Formula  Space group  Theory  Result
CaHgSn  P63mc  r²SCAN  electrical resistivity along the a axis at 300 K 56 μΩ cm; ρ (I ∥ c) at 300 K 120 μΩ cm
YZrPd6  P63/mmc  r²SCAN  net spin moment 0.00 Bohr magnetons per atom